Calculated properties

Calculations on Pt4Ni5 (I4/m) with GGA-PBEsol yield a cell volume V (18 atoms) of 230.8 Å³ and a volume per atom of 12.82 Å³.

Calculations on AuNi$_2$ (I4/mmm) with EAM (force field) yield a unit cell volume (6 atoms) of 78.14 Å³ and a volume per atom of 13.02 Å³.

Calculations on CsCl-type nickel monoaluminide with GGA-PBE yield a cell volume V (2 atoms) of 24.29 Å³.

Calculations on CoIr (P4/mmm) with PET-OMat-S (machine-learned potential) yield a unit-cell volume (2 atoms) of 25.22 Å³ and a volume per atom of 12.61 Å³.

With LDA, we obtain for MgAgP (P4/nmm) a cell volume of 100.7 Å³, a number of formula units Z of 2 and a volume per atom of 16.78 Å³.

With r2SCAN+U, we obtain for CuFe$_3$O$_6$ (Ia-3) a cell volume V of 821.6 Å³, a number of atoms in the cell of 80 and a volume per atom of 10.27 Å³.

Calculations on V2AlC MAX phase (P63/mmc) with PET-OMAD-S (machine-learned potential) yield a volume of the conventional unit cell of 93.36 Å³ and a number of formula units Z of 2.

With r²SCAN, we obtain for Rb$_2$Na$_2$MgZn$_3$As$_4$ (Fmm2) a volume of the unit cell of 1210 Å³, a number of formula units Z of 4 and a volume per atom of 25.22 Å³.

Calculations on MgCd$_5$Y$_3$Ag$_3$ (Imm2) with GGA-PBEsol yield a unit cell volume of 502.0 Å³ and a number of formula units Z of 2.

Calculations on BaNbV$_2$O$_8$ (P-3m1) with r2SCAN+U yield a volume of the conventional unit cell of 194.4 Å³ and a number of atoms in the cell of 12.

Calculations on Sr2PAt (R-3m) with GGA-PBEsol yield a unit-cell volume (hexagonal axes) of 414.0 Å³, a number of atoms in the cell of 12 and a volume per atom of 34.50 Å³.

With LDA, we obtain for SrCuGe (P6$_3$/mmc) a volume of the conventional unit cell of 131.9 Å³ and a number of atoms in the cell of 6.

With r²SCAN, we obtain for Ni$_2$CuGe$_4$ (R-3m) a volume of the conventional unit cell (hexagonal axes, 21 atoms) of 310.2 Å³.

Calculations on Hg$_4$ZnTe$_5$ (R3m) with GGA-PBEsol yield a volume of the unit cell (hexagonal axes) of 997.8 Å³ and a number of formula units Z of 3.

Calculations on Pt$_4$HgSn$_7$ (P-43m) with BEEF-vdW yield a conventional cell volume (12 atoms) of 287.2 Å³ and a volume per atom of 23.93 Å³.

Calculations on LiMoO(PO$_4$) (P-1) with r2SCAN+U yield a volume of the conventional unit cell (Z = 4) of 368.0 Å³.

Calculations on C$_{10}$H$_{14}$Cl$_2$N$_4$O$_7$P$_2$ (C2/c) with r2SCAN+rVV10 yield a conventional cell volume of 1591 Å³, a number of atoms in the cell of 156 and a volume per atom of 10.20 Å³.

With MACE-MPA-0 (machine-learned potential), we obtain for MgZnO$_2$ (P3m1) a unit cell volume of 49.04 Å³ and a number of atoms in the cell of 4.

Calculations on α-quartz silicon(IV) oxide (P3$_2$21) with Vashishta (force field) yield a cell volume V (9 atoms) of 113.2 Å³ and a volume per atom of 12.58 Å³.

With r2SCAN+rVV10, we obtain for Zn$_2$(Se$_2$O$_4$)(SeO$_3$) (P1) a unit cell volume (12 atoms) of 184.2 Å³.

Calculations on CsPbBi (C222$_1$) with r²SCAN yield a volume of the conventional unit cell (Z = 8) of 1061 Å³.

With r²SCAN, we obtain for Ba$_2$YAuO$_6$ (Fm-3m) a conventional cell volume of 590.2 Å³ and a number of atoms in the cell of 40.

Calculations on Mg2HgZnTe4 (R3m) with LDA yield a unit cell volume (hexagonal axes) of 753.6 Å³ and a number of formula units Z of 3.

With rev-vdW-DF2, we obtain for Heusler Ni$_2$HfGa a cell volume (Z = 4) of 221.0 Å³ and a volume per atom of 13.81 Å³.

With MACE-MPA-0 (machine-learned potential), we obtain for Ru6Al5Ge (Cmmm) a unit cell volume of 327.9 Å³, a number of atoms in the cell of 24 and a volume per atom of 13.66 Å³.

With r²SCAN, we obtain for BaNb$_3$O$_7$N (Cm) a unit cell volume of 717.6 Å³, a number of formula units Z of 4 and a volume per atom of 14.95 Å³.

Calculations on NbV$_2$C (C2/m) with r²SCAN yield a cell volume V of 101.8 Å³ and a number of atoms in the cell of 8.

Calculations on CaAuSb (P6$_3$mc) with GGA-PBEsol yield a cell volume V of 142.3 Å³ and a number of atoms in the cell of 6.

Calculations on 1T-silicon ditelluride (P-3m1) with LDA yield a conventional cell volume (Z = 1) of 77.89 Å³ and a volume per atom of 25.96 Å³.

Calculations on Mg$_3$TiNi$_2$ (Fd-3m) with r²SCAN yield a conventional cell volume (Z = 16) of 1546 Å³.

With optB86b-vdW, we obtain for Y2GaI2 (P-3m1) a cell volume V of 157.6 Å³ and a number of atoms in the cell of 5.

With MACE-MPA-0 (machine-learned potential), we obtain for K$_4$Sb$_2$O$_5$ (Amm2) a volume of the conventional unit cell of 482.4 Å³ and a number of formula units Z of 2.